DFT results

rubidium protactinium iodide (RbPaI6) in C2/m / r²SCAN+SOC / valence-band spin-splitting energy 0.00 meV / valence-band spin-splitting coefficient α 0.00 eV Å / CB spin splitting 0.00 meV / conduction-band spin-splitting constant α 0.00 eV Å
sodium lutetium tungsten oxide (Na5LuW4O16) in I4_1/a / DFT-r2SCAN / G-modulus 23.3 GPa / Young's modulus (Y) 61.7 GPa / Poisson's ratio (μ) 0.32 / density 5.87 g/cm^3 / bulk modulus (K) 57.4 GPa / universal anisotropy index A^U 0.22
PuSbOSe2 in P4/nmm / r²SCAN+rVV10 / μ_Pu 4.25 μB / μ_Sb 0.03 μB / μ_O -0.05 μB
Cr5Ge3C in P6_3/mcm / MVS / average DOS within approximately ±0.4 eV of the Fermi level 0.761 states/eV per atom / near-EF spin polarization 43.82 % / largest local spin magnetic moment μ_spin 2.323 μB